First-principles data

At the TPSS level, AlPN2 (R3m) shows a volume of the conventional unit cell (hexagonal axes, Z = 3) of 125.5 Å³.
At the PET-MAD-S 1.6 (machine-learned potential) level, Ti3WAl2 (P4/mmm) shows a volume of the conventional unit cell of 96.46 Å³, a number of formula units Z of 1 and a volume per atom of 16.08 Å³.
According to MACE-MPA-0 (machine-learned potential), Mn2Ag3 (I4/mmm) (remark: not the ground state) has a cell volume (Z = 2) of 170.2 Å³.
At the HSE06+D3 level, PtSnSSe₃ (Cm) shows a cell volume of 277.1 Å³ and a number of formula units Z of 2.
At the DFT (PBEsol) level, W₃TaNb₈ (C2/m) shows a conventional cell volume (Z = 2) of 407.3 Å³ and a volume per atom of 16.97 Å³.
At the HISS level, In₂AgNiPd (P3m1) shows a cell volume (5 atoms) of 90.28 Å³.
According to r2SCAN+rVV10, GaIn₄PAs₄ (Imm2) has a cell volume V of 527.9 Å³, a number of formula units Z of 2 and a volume per atom of 26.39 Å³.
According to DFT (PBEsol), CuB₂SiO₆ (R-3) has a cell volume (hexagonal axes) of 244.7 Å³ and a number of formula units Z of 3.
At the DFT (PBE) level, PrMn2C2 (Fddd) shows a cell volume V (Z = 8) of 488.4 Å³ and a volume per atom of 12.21 Å³.
At the MS-PBEl level, Ga₂CdHf (P4/mmm) shows a volume of the unit cell (Z = 1) of 71.57 Å³.
According to DFT (PBEsol), RbLiWO4 (I-4) has a volume of the conventional unit cell of 260.2 Å³ and a number of atoms in the cell of 14.
According to r2SCAN meta-GGA, Pb3Sn2HgTe6 (C2/m) has a unit-cell volume of 788.8 Å³ and a number of atoms in the cell of 24.
At the HSE06 hybrid DFT level, SnGa₂Mg₄Ba (P4/mmm) shows a conventional cell volume of 207.6 Å³ and a number of atoms in the cell of 8.
At the r2SCAN+rVV10 level, Cu₃YSr₂O₇ (Pmmm) shows a unit cell volume (13 atoms) of 159.6 Å³ and a volume per atom of 12.28 Å³.
According to r2SCAN meta-GGA, Zn₃Cu₄ (I4/mmm) has a unit cell volume of 173.2 Å³ and a number of atoms in the cell of 14.
At the r2SCAN+rVV10 level, potassium trichlorostannate (KSnCl₃) (P2₁/m) shows a unit cell volume (Z = 2) of 296.8 Å³ and a volume per atom of 29.68 Å³.
At the DFT (PBEsol) level, Al₃CuPd₄ (P4/mmm) shows a conventional cell volume (Z = 1) of 110.0 Å³.
At the r2SCAN meta-GGA level, MoSrSiO₆ (P1) shows a conventional cell volume of 1014 Å³ and a number of atoms in the cell of 72.
According to DFT-LDA, Hf3Ti2SiC6 (P31m) has a unit cell volume (12 atoms) of 153.2 Å³.
At the r2SCAN meta-GGA level, RbAgF2 (Pmmn) shows a cell volume of 141.9 Å³ and a number of atoms in the cell of 8.
According to r2SCAN+SOC, YZrCu2Ga2 (P-6m2) has a cell volume V of 107.4 Å³, a number of formula units Z of 1 and a volume per atom of 17.90 Å³.
At the PET-OMAD-S (machine-learned potential) level, TaGa3 (Pm-3m) shows a volume of the conventional unit cell (Z = 1) of 62.65 Å³.
According to DFT (PBEsol), Ag₂Lu₃YO₄ (Amm2) has a unit cell volume (Z = 2) of 336.3 Å³.
According to SevenNet-l3i5 (machine-learned potential), MoTi₂ (C2/m) has a volume of the unit cell of 193.7 Å³ and a number of formula units Z of 4.